W5Ag (Cmmm) | HISS | N(E) within ~0.4 eV of E$_F$ 0.511 states/eV per atom
TaNb$_2$MoS$_8$ (P-6m2), +3% uniaxial strain parallel to [1-100] | r²SCAN+D3(BJ) | N(E) within ~0.4 eV of E$_F$ 0.510 states/eV per atom | elastic strain energy 8.774 meV atom⁻¹ | applied uniaxial stress (σ > 0 for tension) 5.001 GPa
Sc2Zr2Fe2Si3Ge (Cm) | MS0 | N(E) within ~0.4 eV of E$_F$ 0.604 states/eV per atom
Y$_2$TeS (P6$_3$/mmc), N on the S site, 1/8 substitution | HSE | N(E) within ~0.4 eV of E$_F$ 0.241 states/eV per atom
half-Heusler YbPdBi, neutral native Pd interstitial, simulation box of 24 atoms | HSE03 (remark: doubtful) | N(E) within ~0.4 eV of E$_F$ 1.224 states/eV per atom
SrAu$_2$ZnGa (I-4m2), In on the Ga site, 1/5 substitution | GGA-PBEsol | N(E) within ~0.4 eV of E$_F$ 0.463 states/eV per atom
Sr$_3$TaGa$_2$O$_9$ (P-3m1) | HSE | N(E) within ~0.4 eV of E$_F$ 0.348 states/eV per atom
Zr2TiCo3Cu6 (Fmmm), +0.8% biaxial strain in the (001) plane | r²SCAN | N(E) within ~0.4 eV of E$_F$ 0.369 states/eV per atom | elastic strain energy 1.059 meV atom⁻¹ | average in-plane stress (tensile positive) 1.673 GPa
L12 Ni$_3$Ge (Pm-3m), In on the Ge site, 1/8 substitution | HSE12s | N(E) within ~0.4 eV of E$_F$ 0.517 states/eV per atom
LaPt3Cu2 (P6/mmm), neutral Pt interstitial, 36-atom cell | HSE | N(E) within ~0.4 eV of E$_F$ 0.331 states/eV per atom
HfNbN$_2$ (P-6m2) | optB86b-vdW | N(E) within ~0.4 eV of E$_F$ 0.307 states/eV per atom
TiNb$_3$W$_2$Al$_2$ (I4mm) | rMS-RPBEl | N(E) within ~0.4 eV of E$_F$ 0.618 states/eV per atom | mixing enthalpy with respect to P4/mmm Ti$_2$WAl and P4/mmm Nb$_2$WAl -19.71 meV atom⁻¹
WPO4F (C2/c) | r²SCAN | N(E) within ~0.4 eV of E$_F$ 0.667 states/eV per atom
ZrTaTiWC$_4$ (Cm) | GGA-PBEsol | N(E) within ~0.4 eV of E$_F$ 0.343 states/eV per atom | Voigt–Reuss–Hill shear modulus 208.3 GPa | Hill-averaged Young's modulus 509.1 GPa | maximum zone-centre phonon frequency ω$_{max}$ of the modelled cell 714.1 1/cm | mixing enthalpy with respect to C2/m ZrTi$_2$WC$_4$ and C2/m ZrTa$_2$WC$_4$ -13.36 meV atom⁻¹ | Poisson's ratio from the Hill-averaged bulk and shear moduli 0.222
Ti$_3$As$_4$ (I-43d) | HSE | N(E) within ~0.4 eV of E$_F$ 0.297 states/eV per atom
A15 Mo$_3$Si (Pm-3n), Hf on the Mo site, 16.7% Hf-doped | HSE | N(E) within ~0.4 eV of E$_F$ 0.365 states/eV per atom
MnAu$_3$Al$_2$ (C2/m), Re on the Mn site, 1/6 substitution | r²SCAN (remark: not the ground state) | N(E) within ~0.4 eV of E$_F$ 0.287 states/eV per atom | spin polarisation of the electronic states near the Fermi level 1.66 % | total spin magnetic moment of the cell 21.17 Bohr magnetons | highest spin moment of any atom 4.082 Bohr magnetons
V$_9$Nb$_2$ (C2/m) | LDA | N(E) within ~0.4 eV of E$_F$ 1.616 states/eV per atom
MgGa3 (I4/mmm), Li substituting for Ga (site 1 of 2), 3.7% Li | HSE | N(E) within ~0.4 eV of E$_F$ 0.331 states/eV per atom
SnGe$_4$ (C2/m) | r²SCAN+rVV10 (remark: doubtful) | N(E) within ~0.4 eV of E$_F$ 0.122 states/eV per atom
Mg14GaSn (P-6m2) | SCAN | N(E) within ~0.4 eV of E$_F$ 0.399 states/eV per atom
Ta$_3$Nb$_2$ (I4/mmm) | HSE | N(E) within ~0.4 eV of E$_F$ 1.138 states/eV per atom
Hf$_3$AlN (Cmcm), Ru on the Hf site (15-fold site), 1/18 substitution | GGA-PBEsol | N(E) within ~0.4 eV of E$_F$ 0.505 states/eV per atom
AlTa$_2$W$_8$ (C2/m) | r²SCAN+SOC | N(E) within ~0.4 eV of E$_F$ 0.504 states/eV per atom